According to r2SCAN meta-GGA, the (001) tetragonal B18Ba2La surface (P4/mmm) (top layer half a plane of Ba, then B, 4 B, B and Ba) has an electron work function of 2.4 eV. At the r2SCAN meta-GGA level, the (001) orthorhombic BaPt2Y surface (Pmmn) shows an electron work function of 1.7 eV. According to HSEsol, a slab cut parallel to the (10-10) plane of BiMg5 (~8 Å slab cut parallel to the {11-20} planes of the hexagonal parent structure) has an electron work function of 3.4 eV. At the optB88-vdW level, the (010) orthorhombic ordered W0.6Mo0.4 surface (Fmmm) (4.5 Å thin film) shows an electron work function of 4.7 eV. At the DFT (PBEsol) level, the (010) orthorhombic ordered Hf0.6Ti0.4C surface (Immm) (4.5 Å thin film) shows an electron work function of 3.4 eV. According to r2SCAN meta-GGA, the (001) tetragonal Ag4Sc5Zn surface (P4/mmm) (top layer Ag, then Sc, Ag, Sc, Ag, Sc and Ag) has an electron work function of 4.1 eV. At the r2SCAN meta-GGA level, the (10-11) hexagonal Al7C3N3 surface (P6_3mc) (top layer C, then Al and N) shows an electron work function of 4.4 eV. According to r2SCAN meta-GGA, a (10-10) film of MgRh2 (about 13 Å thick, with In for the outermost Mg) has an electron work function of 4.5 eV. At the r2SCAN meta-GGA level, the (011) surface of Zr3P (Pnma) shows an electron work function of 3.2 eV. At the r2SCAN meta-GGA level, the (101) tetragonal N5Ta4 surface (I4/m) (top layer N, then Ta) shows an electron work function of 3.7 eV. According to r2SCAN meta-GGA, the (01-12) rhombohedral AgMg4PdPt2 surface (R-3m) (top layer half a plane of PdAg, then 2 Mg) has an electron work function of 3.8 eV. At the HSE12s level, a (010) film of CaIr2B2 (about 9 Å thick, with Sr for the outermost Ca) shows an electron work function of 4.0 eV. At the r2SCAN+rVV10 level, the (110) tetragonal Ge2Si8Ta2W3 surface (I4/mmm) shows an electron work function of 4.3 eV. According to r2SCAN meta-GGA, the (10-11) rhombohedral IrRh3Sr2 surface (R-3m) (top layer Rh, then Sr) has an electron work function of 2.7 eV. According to r2SCAN meta-GGA, the (101) orthorhombic Ca3GeS2 surface (Cmcm) has an electron work function of 2.7 eV. According to r2SCAN meta-GGA, the (103) surface of BaNi2P2 (I4/mmm) (no spin) has an electron work function of 3.5 eV. According to r2SCAN meta-GGA, the (010) orthorhombic ordered ZrAsTe0.5Se0.5 surface (Imm2) (top layer As, then Zr2TeSe) has an electron work function of 5.1 eV. At the r2SCAN meta-GGA level, the (10-10) hexagonal Mn2Ta surface (P6_3/mmc) (top layer half a plane of Mn, then 2 Mn and 2 Ta) shows an electron work function of 4.2 eV. At the DFT (PBEsol) level, the (100) tetragonal Co2CuNi surface (I-4m2) (7.0 Å thin film) shows an electron work function of 4.9 eV. At the r2SCAN meta-GGA level, the (110) cubic Ni4SnU surface (F-43m) (top layer half a plane of Ni, then UNi2Sn) shows an electron work function of 4.2 eV. According to vdW-DF3-opt1, the (110) monoclinic Al3Pd7 surface (C2/m) (15.4 Å thin film) has an electron work function of 4.9 eV. According to r2SCAN meta-GGA, the (0001) hexagonal AsCeNi surface (P-6m2) (top layer NiAs, then Ce) has an electron work function of 5.1 eV. According to r2SCAN meta-GGA, the (331) surface of NaCd (Fd-3m) has an electron work function of 2.8 eV. At the r2SCAN+D3(BJ) level, the (100) tetragonal BiGe2HfO8 surface (I-4m2) (6.8 Å thin film) shows an electron work function of 6.9 eV.